## orthorhombic Ga<sub>2</sub>MgRh in Cmcm
DFT (r2SCAN) results
unit-cell volume (Z = 4): 252.5 Å³
volume per atom: 15.78 Å³

## Co2VN3 in Cmc21
DFT (r2SCAN) results
unit cell volume: 258.0 Å³
number of atoms in the cell: 24

## monoclinic Ba<sub>5</sub>BiO<sub>2</sub>Sb in Cm
DFT-PBEsol results
unit-cell volume: 594.9 Å³
number of formula units Z: 2
volume per atom: 33.05 Å³

## orthorhombic O<sub>7</sub>TaY<sub>3</sub> in Cmcm
DFT (r2SCAN) results
volume of the conventional unit cell: 579.8 Å³
number of atoms in the cell: 44
volume per atom: 13.18 Å³